Simulation summary

We ran r²SCAN on Ga2(SeO3)3 [No. 176] and found that its average phonon frequency of the Ga atoms is 226 cm^-1, its average phonon frequency of the Se atoms is 253 cm^-1 and its average phonon frequency of the O atoms is 462 cm^-1.
When ScPdGe [No. 189] is calculated with r²SCAN, the imaginary part of the interband dielectric function at 3 eV is 12 and the imaginary part of the interband dielectric function at 5 eV is 8.5.